formula, space group, system, experiment, functional, remark, result
monoclinic CaGe2O5(110) surface, -, "top layer O, then CaGeO, from the bulk band edges", -, DFT (r2SCAN), -, surface electron affinity 4.32 eV
strontium calcium copper silicide SrCaCuSi3, No. 69, "(111)-oriented surface, top layer 2 Si, then SrCa", -, DFT (r2SCAN), -, outer atoms move out from slab middle (Si) -0.17 Å
amorphous Al3O3N, -, C on Al's site, -, hybrid DFT (HSE06), this method failed its lab check in oxides; a learned potential made the glass, standard deviation over sites of the transition level above valence band (+1/0) 0.66 eV; standard deviation over sites of the transition level above valence band (0/-1) 0.87 eV; standard deviation over sites of the transition level above valence band (+1/-1) 0.76 eV
Sr4RhCu3 intermetallic, No. 25, -, -, DFT (r2SCAN), -, wavelength (dip in reflectance) 420 nm; reflectance (dip in reflectance) 44 %
ordered Hf0.2Zr0.8, No. 71, +1% equibiaxial strain in (010), -, DFT (PBEsol), -, lowest optical phonon at the zone centre (negative if imaginary) 75.51 cm⁻¹
GaAs (gallium arsenide), -, Se on the As site, "GaAs (F-43m): defect level below the conduction band = 5.79 meV (for Se, donor, As site)", r2SCAN with HSE06 band edges, further charges may be stable, transition level below conduction band (+1/0) 0.01 eV
TaAl2 intermetallic, No. 62, -, -, DFT (r2SCAN), -, elastic constant (C11) 285 GPa; elastic constant (C12) 121 GPa; elastic constant (C13) 62.8 GPa; elastic constant (C22) 240 GPa; elastic constant (C23) 90.4 GPa; elastic constant (C33) 277 GPa
SbO2F, No. 9, "N on the O site, at (0.24, 0.38, 0.26), Wyckoff 4a", -, r2SCAN with HSE06 band edges, -, unpaired electrons (charge +3) 0.00; unpaired electrons (charge +2) 1; unpaired electrons (charge +1) 0.00; unpaired electrons (charge 0) 1; unpaired electrons (charge -1) 0.00
Ag3ZnGa intermetallic, No. 12, -, -, DFT (r2SCAN), -, "electrons per atom (filled shells, Ga 4p) 2.5; band centre from the Fermi level (filled shells, Ga 4p) -3.41 eV"
Ba2Ca4P2SbAs, I4mm, -, -, DFT (LDA), -, electron effective mass 0.29 m_e
LaZnGaAl2 intermetallic, No. 44, -, -, DFT (PBEsol), -, resistivity at 300 K 25.0 μΩ cm
P-3m1 BaMg2Bi2(0001) with a Fd-3m LiGa(111) overlayer, -, -, -, r2SCAN+rVV10 with HSE06 band edges, this method failed a lab check: a barrier's change between two metals on one substrate, electron barrier 0.24 eV
Mg2ZnN2, I4/mmm, Li on Mg's site, -, hybrid DFT (HSE06), -, transition level above valence band (0/-1) 0.08 eV; transition level below conduction band (0/-1) 1.25 eV
YAgSeS, No. 35, -, -, DFT (r2SCAN), -, nearest neighbours (Ag–S) 2.64 Å; nearest neighbours (Ag–Se) 2.69 Å; nearest neighbours (Y–S) 2.76 Å
Sb_Si at the B-type CoSi2/Si(111) interface, -, 1.95×10¹⁴ atoms/cm², -, hybrid DFT (HSE06), a lone dopant may differ; an idealized interface; the same calculation in r2SCAN failed its lab check, electron barrier 0.32 eV; hole barrier 0.84 eV
YMgNiZn intermetallic, No. 216, -, -, DFT (r2SCAN), -, log moment slope with log volume 5.48; hydrostatic bulk modulus 75.4 GPa